TiAg (P4/mmm) by DFT (LDA) -> cell volume (Z = 1) 31.64 Å³, volume per atom 15.82 Å³
FrLuTe2 (P63/mmc) by PET-MAD-S 1.6 (machine-learned potential) -> cell volume 310.6 Å³, number of atoms in the cell 8, volume per atom 38.83 Å³
PrCo8As5 (Pmmn) by DFT-PBE -> cell volume 390.3 Å³, number of formula units Z 2, volume per atom 13.94 Å³
SrAgO2 (Cmmm) by DFT-PBEsol -> cell volume 240.0 Å³, number of formula units Z 4, volume per atom 15.00 Å³
RbLaF<sub>4</sub> (R-3m) by PET-MAD-S 1.6+D3(BJ) (machine-learned potential) -> cell volume (hexagonal axes) 336.9 Å³, number of formula units Z 3
ScAsS (P2<sub>1</sub>/m) by DFT (r2SCAN) -> cell volume 133.3 Å³, number of formula units Z 2
Fe<sub>4</sub>AlSi<sub>3</sub> (P4/mmm) by DFT (r2SCAN) -> cell volume (8 atoms) 83.36 Å³
Ba<sub>2</sub>GeP<sub>2</sub> (P2<sub>1</sub>/c) by r2SCAN+rVV10 -> cell volume 588.2 Å³, number of formula units Z 4
LuMn<sub>2</sub>Si<sub>2</sub> (I4/mmm) by DFT (r2SCAN) (remark: doubtful) -> cell volume 152.1 Å³, number of formula units Z 2
MgCdZn2S4 (Cm) by SevenNet-0+D3(BJ) (machine-learned potential) -> cell volume 344.1 Å³, number of formula units Z 2
CuBTe<sub>2</sub> (I-42d) by PET-OMAD-S (machine-learned potential) -> cell volume 340.8 Å³, number of atoms in the cell 16
LiO<sub>2</sub>Cl (P4<sub>2</sub>/ncm) by rev-vdW-DF2 -> cell volume 224.5 Å³, number of atoms in the cell 16
LaY<sub>3</sub>As<sub>4</sub> (Pm-3m) by DFT-PBEsol -> cell volume 200.0 Å³, number of atoms in the cell 8, volume per atom 25.01 Å³
ScInTe<sub>2</sub> (R-3m) by DFT-PBEsol -> cell volume (hexagonal axes, 12 atoms) 348.4 Å³
Ba<sub>2</sub>Au<sub>3</sub>Al<sub>4</sub>As (P-4m2) by DFT-PBEsol -> cell volume (10 atoms) 220.8 Å³, volume per atom 22.08 Å³
Ca<sub>3</sub>Ni<sub>4</sub>Sn<sub>4</sub> (I-43m) by DFT (r2SCAN) -> cell volume 459.8 Å³, number of atoms in the cell 22, volume per atom 20.90 Å³